DFT results

When Zn₈In₇AlS₁₆Cl₈ in P2 is calculated with HSE, the volume of the unit cell is 998.8 Å³ and the number of formula units Z is 1.
When HgSb2O6 in P-31m is calculated with r²SCAN+rVV10, the volume of the unit cell is 118.3 Å³ and the number of atoms in the cell is 9.
We ran GGA-PBEsol on Ag₂AlF₅ in Immm and found that its cell volume V (16 atoms) is 205.2 Å³.
We ran r²SCAN on Pd5Hg2Pb in P4/mmm and found that its volume of the conventional unit cell (Z = 4) is 550.1 Å³.
When AuO in C2/c is calculated with r²SCAN, the unit-cell volume (16 atoms) is 256.3 Å³.
We ran GGA-PBE on rock salt ScN in Fm3̄m and found that its unit-cell volume is 91.88 Å³, its number of formula units Z is 4 and its volume per atom is 11.48 Å³.
We ran PET-OMat-S (machine-learned potential) on ScAl₅B₂N₈ in P3m1 and found that its unit cell volume is 159.9 Å³ and its number of atoms in the cell is 16.
When LiNiSb in F4̄3m is calculated with HSEsol, the unit cell volume (Z = 4) is 193.7 Å³ and the volume per atom is 16.14 Å³.
We ran GGA-PBE on W₃Ta₂MoB₂P₂ in Pm and found that its cell volume V is 133.7 Å³ and its number of atoms in the cell is 10.
We ran r²SCAN+U on Lu₅Fe₂O₁₂ in C2 and found that its volume of the unit cell is 455.6 Å³, its number of formula units Z is 2 and its volume per atom is 11.99 Å³.
When IrGe₃BAs₄ in P1 is calculated with r²SCAN, the unit cell volume (9 atoms) is 165.4 Å³.
We ran r²SCAN on Ti₄CoC₂ in Cmcm and found that its volume of the unit cell is 343.6 Å³ and its number of atoms in the cell is 28.
When Hf3ZrMoWN6 in R3 is calculated with MACE-MPA-0 (machine-learned potential), the volume of the unit cell (hexagonal axes) is 415.5 Å³ and the number of formula units Z is 3.
We ran r²SCAN on Na₂Al₂O(BO₃)₂ in P312 and found that its unit cell volume is 153.7 Å³, its number of atoms in the cell is 13 and its volume per atom is 11.82 Å³.
We ran MACE-MPA-0 (machine-learned potential) on Mg₅CdO₆ in P4/mmm and found that its volume of the conventional unit cell is 126.1 Å³ and its number of formula units Z is 1.
When CoPt₂ in I4₁/amd is calculated with MACE-MPA-0 (machine-learned potential), the cell volume V is 343.9 Å³ and the number of atoms in the cell is 24.
When NiZr₂N₂ in I4/mmm is calculated with r²SCAN, the conventional cell volume (10 atoms) is 120.7 Å³.
When Th6CuGe2 in I4/mcm is calculated with r²SCAN, the cell volume V is 975.2 Å³, the number of formula units Z is 4 and the volume per atom is 27.09 Å³.
When ordered Sc₀.₅In₀.₅N in P4/mmm is calculated with DFT-LDA, the unit cell volume is 46.60 Å³ and the number of atoms in the cell is 4.
We ran GGA-PBEsol on Nb₂Ti₄Mo₃ in P3̄m1 and found that its volume of the conventional unit cell (Z = 1) is 143.8 Å³ and its volume per atom is 15.98 Å³.
We ran r²SCAN on Zr₂SiAs₃ in P4̄m2 and found that its unit-cell volume (Z = 1) is 111.3 Å³.
We ran r²SCAN on ZnNi2O3 in P-3m1 and found that its cell volume V (6 atoms) is 55.56 Å³.
When Na₂O in P6₃mc is calculated with GGA-PBEsol, the volume of the unit cell (Z = 2) is 86.51 Å³ and the volume per atom is 14.42 Å³.
We ran r²SCAN+rVV10 on Sc₄Se₃S in R3̄m and found that its conventional cell volume (hexagonal axes) is 468.2 Å³ and its number of formula units Z is 3.
When CdGeZn₂Sn₂O₈ in C2/m is calculated with GGA-PBEsol, the volume of the conventional unit cell (Z = 2) is 359.0 Å³.
We ran HSE on wurtzite-derived Zn₂PN₃ and found that its cell volume (24 atoms) is 251.5 Å³.
When ordered PbSi₀.₅Ge₁.₅ in Imm2 is calculated with HSE, the unit-cell volume (12 atoms) is 336.2 Å³.
We ran PET-MAD-S 1.6 (machine-learned potential) on Ti₂PtSi₂ in P4/mbm and found that its unit cell volume (10 atoms) is 147.8 Å³.
We ran SevenNet-0 (machine-learned potential) on FePtNi₂ in Pmm2 and found that its unit cell volume (12 atoms) is 147.0 Å³.
When LaAgSi in I4₁md is calculated with mBEEF, the unit cell volume (12 atoms) is 283.4 Å³ and the volume per atom is 23.61 Å³.
When PbBiO2Br in I4mm is calculated with HSE06+D3, the unit cell volume is 195.2 Å³ and the number of atoms in the cell is 10.
We ran EAM (force field) on ZrTaAu in P4/nmm (remark: doubtful: it relaxed to a cell whose proportions differ from the given one's by over 8%) and found that its unit cell volume (Z = 2) is 119.2 Å³ and its volume per atom is 19.87 Å³.